{"formula": "TlU₃O₉", "sg": "Cmmm, No. 65", "xc": "r²SCAN+U", "largest spin moment within a sphere [μB]": 0.90}
{"formula": "GdYbS₃", "sg": "Cmcm, No. 63", "xc": "r²SCAN", "largest spin moment within a sphere [μB]": 6.97, "best other order less best altermagnet [meV per magnetic atom]": -7.6}
{"formula": "Nb₂CrFe", "sg": "Fm-3m, No. 225", "xc": "r²SCAN", "largest spin moment within a sphere [μB]": 1.37}
{"formula": "MgNpBr₆", "sg": "C2/m, No. 12", "xc": "r²SCAN+rVV10", "largest spin moment within a sphere [μB]": 2.96}
{"formula": "perovskite CrPuO₃", "xc": "r²SCAN+U", "largest spin moment within a sphere [μB]": 4.43, "mean spin splitting in the top 1 eV of filled states [eV]": 0.004, "mean spin splitting in the bottom 1 eV of empty states [eV]": 0.008, "best other order less best altermagnet [meV per magnetic atom]": 0.6}
{"formula": "Mn₂AlSi", "sg": "Pmmm, No. 47", "xc": "r²SCAN", "largest spin moment within a sphere [μB]": 2.99}
{"formula": "Pt₂NiGe", "sg": "P4/mmm, No. 123", "xc": "r²SCAN", "largest spin moment within a sphere [μB]": 0.58}
{"formula": "BaCaCo₂F₈", "sg": "P-1, No. 2", "xc": "r²SCAN+U", "largest spin moment within a sphere [μB]": 2.60}
{"formula": "CuFeV₂O₇", "sg": "C2, No. 5", "xc": "r²SCAN+U", "largest spin moment within a sphere [μB]": 3.94}
{"formula": "Li₄MnCr₃O₈", "sg": "C2/m, No. 12", "xc": "r²SCAN+U", "largest spin moment within a sphere [μB]": 3.34}
{"formula": "W₅CrIr₆", "sg": "Immm, No. 71", "xc": "r²SCAN", "largest spin moment within a sphere [μB]": 2.07}
{"formula": "FeNiGe₄", "sg": "I4/mcm, No. 140", "xc": "r²SCAN", "largest spin moment within a sphere [μB]": 1.93}
{"formula": "Tl₂MnCrS₄", "sg": "Fddd, No. 70", "xc": "r²SCAN+rVV10", "largest spin moment within a sphere [μB]": 3.92}
{"formula": "V₆NiRh₅", "sg": "Immm, No. 71", "xc": "r²SCAN", "largest spin moment within a sphere [μB]": 0.90}
{"formula": "Mo₂Pd₉Zn", "sg": "P4/mmm, No. 123", "xc": "r²SCAN", "largest spin moment within a sphere [μB]": 1.06}
{"formula": "NiPd₂Au", "sg": "P4/mmm, No. 123", "xc": "r²SCAN", "largest spin moment within a sphere [μB]": 1.02}
{"formula": "Cr₈N", "sg": "P4₂/mnm, No. 136", "xc": "r²SCAN", "largest spin moment within a sphere [μB]": 2.45, "mean spin splitting in the top 1 eV of filled states [eV]": 0.081, "mean spin splitting in the bottom 1 eV of empty states [eV]": 0.026, "largest spin polarisation of a current [%]": 77, "best other order less best altermagnet [meV per magnetic atom]": 107}
{"formula": "Y₂Mn₂C₃", "sg": "C2/m, No. 12", "xc": "r²SCAN", "largest spin moment within a sphere [μB]": 1.54}
{"formula": "SrNi₂Rh₃", "sg": "P6/mmm, No. 191", "xc": "r²SCAN", "largest spin moment within a sphere [μB]": 0.27}
{"formula": "Ca₃Co₃N₅", "sg": "P-1, No. 2", "xc": "r²SCAN", "largest spin moment within a sphere [μB]": 1.96}
{"formula": "PuGa₆", "sg": "P4/nbm, No. 125", "xc": "r²SCAN", "largest spin moment within a sphere [μB]": 5.21}
{"formula": "half-Heusler UNiSn", "xc": "r²SCAN", "largest spin moment within a sphere [μB]": 1.94}
{"formula": "Fe2VSi", "sg": "Fm-3m", "xc": "r²SCAN", "largest spin moment within a sphere [μB]": 1.45}
{"formula": "Mg₃Cr₄(PO₄)₆", "sg": "P-1, No. 2", "xc": "r²SCAN+U", "largest spin moment within a sphere [μB]": 2.37}